Simulation summary

r²SCAN predicts that ScGa5As in P-1 has a unit cell volume of 1409 Å³ and a number of atoms in the cell of 70.
BLYP predicts that TaNb4VN6 in P-6 has a unit cell volume (12 atoms) of 140.3 Å³.
PBEsol gives AgSn4 in Ccce a unit cell volume of 499.1 Å³, a number of atoms in the cell of 20 and a volume per atom of 24.96 Å³.
vdW-DF2 predicts that chalcopyrite CdSiAs2 has a unit cell volume (Z = 4) of 431.9 Å³.
r²SCAN predicts that TlYTe2 in I4/mcm has a unit cell volume (Z = 4) of 577.8 Å³.
TM predicts that Hf2CSe in R3m has a unit cell volume (hexagonal axes, Z = 3) of 185.8 Å³ and a volume per atom of 15.49 Å³.
r²SCAN+rVV10 gives SbAsS3 in P21/c a unit cell volume of 497.4 Å³ and a number of formula units Z of 4.
SevenNet-0+D3(BJ) (machine-learned potential) gives ringwoodite (Mg2SiO4) a unit cell volume (Z = 8) of 529.2 Å³ and a volume per atom of 9.451 Å³.
r²SCAN predicts that TaW2Mo in Immm has a unit cell volume of 130.0 Å³ and a number of formula units Z of 2.
PBE gives KLaZrSnO6 in I4/mmm a unit cell volume of 562.9 Å³ and a number of atoms in the cell of 40.
PET-MAD-S 1.6 (machine-learned potential) gives SrFe2P2 in I4/mmm a unit cell volume of 164.6 Å³ and a number of atoms in the cell of 10.
HSE06 gives PbZn3S4 in P-43m a unit cell volume (Z = 1) of 187.4 Å³.